According to r²SCAN+rVV10, BaPt2SnBi (space group P21/m) has an electric field gradient (EFG) Vzz at bismuth nuclei of 15.3 ×10²¹ V/m², a quadrupole asymmetry parameter for bismuth of 0.23, an absolute value of eQV_zz/h at the bismuth nucleus of 156 MHz and a highest Bi NQR frequency of 26.0 MHz. According to r²SCAN, Sc3RhPd2Ga3 (space group P-62m) has an electric field gradient (EFG) Vzz at palladium nuclei of 16.4 ×10²¹ V/m², a quadrupole asymmetry parameter for palladium of 0.00, an absolute value of eQV_zz/h at the palladium nucleus of 261 MHz, a highest Pd NQR frequency of 78.3 MHz, an electric field gradient (EFG) Vzz at gallium nuclei of 5.23 ×10²¹ V/m² and a quadrupole asymmetry parameter for gallium of 0.16. According to r²SCAN, In3Zr3TiS8 (space group R-3m) has an electric field gradient (EFG) Vzz at indium nuclei of 4.70 ×10²¹ V/m², a quadrupole asymmetry parameter for indium of 0.60, an absolute value of eQV_zz/h at the indium nucleus of 87.6 MHz, a highest In NQR frequency of 14.2 MHz, an electric field gradient (EFG) Vzz at zirconium nuclei of -2.06 ×10²¹ V/m² and a quadrupole asymmetry parameter for zirconium of 0.00. At the r²SCAN level, KAsBrF3 (space group P-1) shows an electric field gradient (EFG) Vzz at potassium nuclei of 0.94 ×10²¹ V/m², a quadrupole asymmetry parameter for potassium of 0.41, an absolute value of eQV_zz/h at the potassium nucleus of 1.37 MHz, a highest K NQR frequency of 0.705 MHz, an electric field gradient (EFG) Vzz at arsenic nuclei of -22.9 ×10²¹ V/m² and a quadrupole asymmetry parameter for arsenic of 0.14. According to r²SCAN+rVV10, Cs6UO6 (space group R-3) has an electric field gradient (EFG) Vzz at oxygen nuclei of 1.49 ×10²¹ V/m², a quadrupole asymmetry parameter for oxygen of 0.08, an absolute value of eQV_zz/h at the oxygen nucleus of 0.921 MHz and a highest O NQR frequency of 0.276 MHz. According to r²SCAN+rVV10, CaLa3N (space group Pm-3m) has an electric field gradient (EFG) Vzz at calcium nuclei of 0.00 ×10²¹ V/m², an electric field gradient (EFG) Vzz at lanthanum nuclei of -31.0 ×10²¹ V/m², a quadrupole asymmetry parameter for lanthanum of 0.00, an absolute value of eQV_zz/h at the lanthanum nucleus of 155 MHz, a highest La NQR frequency of 33.1 MHz and an electric field gradient (EFG) Vzz at nitrogen nuclei of 0.00 ×10²¹ V/m². According to r²SCAN, Ca2PtN2 (space group I4/mmm) has an electric field gradient (EFG) Vzz at calcium nuclei of 1.51 ×10²¹ V/m², a quadrupole asymmetry parameter for calcium of 0.12, an absolute value of eQV_zz/h at the calcium nucleus of 1.49 MHz, a highest Ca NQR frequency of 0.318 MHz, an electric field gradient (EFG) Vzz at nitrogen nuclei of -2.35 ×10²¹ V/m² and a quadrupole asymmetry parameter for nitrogen of 0.08. According to r²SCAN, MgHfNi2Bi2 (space group I-42d) has an electric field gradient (EFG) Vzz at bismuth nuclei of -13.8 ×10²¹ V/m², a quadrupole asymmetry parameter for bismuth of 0.66, an absolute value of eQV_zz/h at the bismuth nucleus of 141 MHz and a highest Bi NQR frequency of 22.6 MHz. According to r²SCAN, Zr2Ni3Si5 (space group Ibam) has an electric field gradient (EFG) Vzz at zirconium nuclei of -4.46 ×10²¹ V/m², a quadrupole asymmetry parameter for zirconium of 0.32, an absolute value of eQV_zz/h at the zirconium nucleus of 19.0 MHz and a highest Zr NQR frequency of 5.59 MHz. According to r²SCAN+rVV10, CsInBr4 (space group Pnma) has an electric field gradient (EFG) Vzz at cesium nuclei of -4.95 ×10²¹ V/m², a quadrupole asymmetry parameter for cesium of 0.49, an absolute value of eQV_zz/h at the cesium nucleus of 0.411 MHz, a highest Cs NQR frequency of 0.086 MHz, an electric field gradient (EFG) Vzz at indium nuclei of -0.98 ×10²¹ V/m² and a quadrupole asymmetry parameter for indium of 0.49. According to r²SCAN, NbNiGe (space group Pnma) has an electric field gradient (EFG) Vzz at niobium nuclei of 3.70 ×10²¹ V/m², a quadrupole asymmetry parameter for niobium of 0.45, an absolute value of eQV_zz/h at the niobium nucleus of 28.6 MHz, a highest Nb NQR frequency of 4.69 MHz, an electric field gradient (EFG) Vzz at nickel nuclei of 2.07 ×10²¹ V/m² and a quadrupole asymmetry parameter for nickel of 0.23. At the r²SCAN level, LiBa2AlSi2 (space group Ibam) shows an electric field gradient (EFG) Vzz at lithium nuclei of 0.07 ×10²¹ V/m², a quadrupole asymmetry parameter for lithium of 0.35, an absolute value of eQV_zz/h at the lithium nucleus of 0.072 MHz, a highest Li NQR frequency of 0.037 MHz, an electric field gradient (EFG) Vzz at barium nuclei of 4.11 ×10²¹ V/m² and a quadrupole asymmetry parameter for barium of 0.78. At the r²SCAN level, Sc3CuGa2 (space group P4/mmm) shows an electric field gradient (EFG) Vzz at copper nuclei of 1.19 ×10²¹ V/m², a quadrupole asymmetry parameter for copper of 0.00, an absolute value of eQV_zz/h at the copper nucleus of 6.31 MHz, a highest Cu NQR frequency of 3.16 MHz, an electric field gradient (EFG) Vzz at gallium nuclei of -4.30 ×10²¹ V/m² and a quadrupole asymmetry parameter for gallium of 0.00. At the r²SCAN level, Cu5Ga2S7 (space group C2) shows an electric field gradient (EFG) Vzz at gallium nuclei of 2.08 ×10²¹ V/m², a quadrupole asymmetry parameter for gallium of 0.14, an absolute value of eQV_zz/h at the gallium nucleus of 8.62 MHz and a highest Ga NQR frequency of 4.32 MHz. At the r²SCAN level, MgAu2F12 (space group C2/c) shows an electric field gradient (EFG) Vzz at magnesium nuclei of -0.50 ×10²¹ V/m², a quadrupole asymmetry parameter for magnesium of 0.10, an absolute value of eQV_zz/h at the magnesium nucleus of 2.42 MHz and a highest Mg NQR frequency of 0.723 MHz. At the r²SCAN level, BaPdUO6 (space group P-31c) shows an electric field gradient (EFG) Vzz at barium nuclei of -13.6 ×10²¹ V/m², a quadrupole asymmetry parameter for barium of 0.00, an absolute value of eQV_zz/h at the barium nucleus of 77.7 MHz, a highest Ba NQR frequency of 38.8 MHz, an electric field gradient (EFG) Vzz at uranium nuclei of 39.3 ×10²¹ V/m² and a quadrupole asymmetry parameter for uranium of 0.00. At the r²SCAN level, La2NiGa (space group P21/m) shows an electric field gradient (EFG) Vzz at nickel nuclei of 8.86 ×10²¹ V/m², a quadrupole asymmetry parameter for nickel of 0.71, an absolute value of eQV_zz/h at the nickel nucleus of 34.7 MHz, a highest Ni NQR frequency of 18.8 MHz, an electric field gradient (EFG) Vzz at gallium nuclei of 4.89 ×10²¹ V/m² and a quadrupole asymmetry parameter for gallium of 0.52. At the r²SCAN level, La2Co2Ge2C (space group C2/m) shows an electric field gradient (EFG) Vzz at lanthanum nuclei of -5.86 ×10²¹ V/m², a quadrupole asymmetry parameter for lanthanum of 0.98, an absolute value of eQV_zz/h at the lanthanum nucleus of 29.2 MHz, a highest La NQR frequency of 5.61 MHz, an electric field gradient (EFG) Vzz at cobalt nuclei of 3.64 ×10²¹ V/m² and a quadrupole asymmetry parameter for cobalt of 0.66. According to r²SCAN, Mn2FeSe4 (space group C2/m) has an electric field gradient (EFG) Vzz at manganese nuclei of 0.34 ×10²¹ V/m², a quadrupole asymmetry parameter for manganese of 0.76, an absolute value of eQV_zz/h at the manganese nucleus of 2.72 MHz, a highest Mn NQR frequency of 0.749 MHz, an electric field gradient (EFG) Vzz at iron nuclei of -3.83 ×10²¹ V/m² and a quadrupole asymmetry parameter for iron of 0.73. At the r²SCAN+rVV10 level, Tl2Pu2TeSe6 (space group C2/m) shows an electric field gradient (EFG) Vzz at thallium nuclei of -5.42 ×10²¹ V/m², a quadrupole asymmetry parameter for thallium of 0.54, an electric field gradient (EFG) Vzz at tellurium nuclei of -6.85 ×10²¹ V/m² and a quadrupole asymmetry parameter for tellurium of 0.51. At the r²SCAN+U+rVV10 level, CuMn3Cl8 (space group C2/m) shows an electric field gradient (EFG) Vzz at copper nuclei of 19.3 ×10²¹ V/m², a quadrupole asymmetry parameter for copper of 0.06, an absolute value of eQV_zz/h at the copper nucleus of 103 MHz and a highest Cu NQR frequency of 51.5 MHz. According to r²SCAN+U, PbY2CoO6 (space group P21/c) has an electric field gradient (EFG) Vzz at lead nuclei of 7.20 ×10²¹ V/m², a quadrupole asymmetry parameter for lead of 1, an electric field gradient (EFG) Vzz at yttrium nuclei of -10.2 ×10²¹ V/m², a quadrupole asymmetry parameter for yttrium of 0.97, an electric field gradient (EFG) Vzz at cobalt nuclei of 8.75 ×10²¹ V/m² and a quadrupole asymmetry parameter for cobalt of 0.87. At the r²SCAN level, Sc2Ir3Al (space group P63/mmc) shows an electric field gradient (EFG) Vzz at scandium nuclei of 0.95 ×10²¹ V/m², a quadrupole asymmetry parameter for scandium of 0.00, an absolute value of eQV_zz/h at the scandium nucleus of 5.06 MHz, a highest Sc NQR frequency of 1.08 MHz, an electric field gradient (EFG) Vzz at aluminum nuclei of -2.94 ×10²¹ V/m² and a quadrupole asymmetry parameter for aluminum of 0.00. At the r²SCAN level, Ti3PdAl2 (space group Cmmm) shows an electric field gradient (EFG) Vzz at palladium nuclei of -8.46 ×10²¹ V/m², a quadrupole asymmetry parameter for palladium of 0.38, an absolute value of eQV_zz/h at the palladium nucleus of 135 MHz, a highest Pd NQR frequency of 39.4 MHz, an electric field gradient (EFG) Vzz at aluminum nuclei of -2.19 ×10²¹ V/m² and a quadrupole asymmetry parameter for aluminum of 0.00. According to r²SCAN+rVV10, LiZnIn2Br5 (space group Cmc21) has an electric field gradient (EFG) Vzz at lithium nuclei of 0.038 ×10²¹ V/m², a quadrupole asymmetry parameter for lithium of 0.51, an absolute value of eQV_zz/h at the lithium nucleus of 0.037 MHz, a highest Li NQR frequency of 0.019 MHz, an electric field gradient (EFG) Vzz at zinc nuclei of -2.52 ×10²¹ V/m² and a quadrupole asymmetry parameter for zinc of 0.35. According to r²SCAN, Nb2Mo8Ga (space group C2/m) has an electric field gradient (EFG) Vzz at niobium nuclei of -2.51 ×10²¹ V/m², a quadrupole asymmetry parameter for niobium of 0.74, an absolute value of eQV_zz/h at the niobium nucleus of 19.4 MHz, a highest Nb NQR frequency of 3.08 MHz, an electric field gradient (EFG) Vzz at gallium nuclei of 2.01 ×10²¹ V/m² and a quadrupole asymmetry parameter for gallium of 0.14. At the r²SCAN level, LuPO4 (lutetium(III) phosphate) (space group I41/a) shows an electric field gradient (EFG) Vzz at lutetium nuclei of -1.96 ×10²¹ V/m², a quadrupole asymmetry parameter for lutetium of 0.00, an absolute value of eQV_zz/h at the lutetium nucleus of 165 MHz, a highest Lu NQR frequency of 35.4 MHz, an electric field gradient (EFG) Vzz at phosphorus nuclei of 1.65 ×10²¹ V/m² and a quadrupole asymmetry parameter for phosphorus of 0.00. According to r²SCAN, NaMgRuCl6 (space group P-31c) has an electric field gradient (EFG) Vzz at sodium nuclei of -0.30 ×10²¹ V/m², a quadrupole asymmetry parameter for sodium of 0.01, an absolute value of eQV_zz/h at the sodium nucleus of 0.747 MHz, a highest Na NQR frequency of 0.374 MHz, an electric field gradient (EFG) Vzz at magnesium nuclei of 0.31 ×10²¹ V/m² and a quadrupole asymmetry parameter for magnesium of 0.00. According to r²SCAN, LaPt2As2 (space group I4/mmm) has an electric field gradient (EFG) Vzz at lanthanum nuclei of -0.94 ×10²¹ V/m², a quadrupole asymmetry parameter for lanthanum of 0.00, an absolute value of eQV_zz/h at the lanthanum nucleus of 4.69 MHz, a highest La NQR frequency of 1.01 MHz, an electric field gradient (EFG) Vzz at arsenic nuclei of -7.53 ×10²¹ V/m² and a quadrupole asymmetry parameter for arsenic of 0.00. At the r²SCAN+rVV10 level, Cs2SrCaBr6 (space group Fm-3m) shows an electric field gradient (EFG) Vzz at cesium nuclei of 0.00 ×10²¹ V/m², an electric field gradient (EFG) Vzz at strontium nuclei of 0.00 ×10²¹ V/m², an electric field gradient (EFG) Vzz at calcium nuclei of 0.00 ×10²¹ V/m², an electric field gradient (EFG) Vzz at bromine nuclei of 5.46 ×10²¹ V/m², a quadrupole asymmetry parameter for bromine of 0.00 and an absolute value of eQV_zz/h at the bromine nucleus of 40.8 MHz. According to r²SCAN, Ca5ZnPb3 (space group P63/mcm) has an electric field gradient (EFG) Vzz at zinc nuclei of -1.13 ×10²¹ V/m², a quadrupole asymmetry parameter for zinc of 0.00, an absolute value of eQV_zz/h at the zinc nucleus of 3.33 MHz, a highest Zn NQR frequency of 0.999 MHz, an electric field gradient (EFG) Vzz at lead nuclei of -44.0 ×10²¹ V/m² and a quadrupole asymmetry parameter for lead of 0.66. According to r²SCAN+rVV10, BaZn2SnBi (space group P4/nmm) has an electric field gradient (EFG) Vzz at bismuth nuclei of -53.7 ×10²¹ V/m², a quadrupole asymmetry parameter for bismuth of 0.00, an absolute value of eQV_zz/h at the bismuth nucleus of 548 MHz and a highest Bi NQR frequency of 91.3 MHz.